DFT results

In₃BN₂P₂ (space group P4̄m2), biaxial ε∥ = +1.5%, (001) plane by HSE06 -> lowest optical phonon frequency at Γ (imaginary shown as negative) 78.86 cm-1